Within DFT-r2SCAN, Mg2HgSSe2 in Cmc21, No. 36 is found to have a calculated bandgap of 2.04 eV.
Within DFT-HSE06, LuCuO3 in R-3c is found to have a calculated bandgap of 0.00 eV.
Within evGW0@PBEsol, Al7NAs6 in R3, No. 146 is found to have a calculated bandgap of 1.85 eV.
Within DFT-HSE06, MgMn3(P2O7)2 in P21/c, No. 14 is found to have a calculated bandgap of 4.99 eV.